Computed values

Within r2SCAN, the (010) facet of monoclinic gadolinium(III) oxide (top layer Gd2O3, then Gd2O3) is found to have a moment within spheres of topmost atoms (Gd) of 6.79 μB.
A neutral Ta antisite on the Ir site in IrTa4C2 (Cmcm, orthorhombic) (42-atom cell, from the pure elements) was studied in r2SCAN, where its formation energy equals 2.3 eV.
Within r²SCAN+rVV10, AlBi2S4I (C2/m, monoclinic) is found to have a field gradient Vzz (Bi) of -21.0 ×10²¹ V/m², a field gradient's asymmetry (Bi) of 0.81, a quadrupole coupling size (Bi) of 214 MHz, a highest NQR line (Bi) of 33.7 MHz, a field gradient Vzz (Al) of -2.69 ×10²¹ V/m² and a field gradient's asymmetry (Al) of 0.29.
Within r2SCAN, CsBiWO6 (Pnma) is found to have a formation energy of -1.8 eV/atom.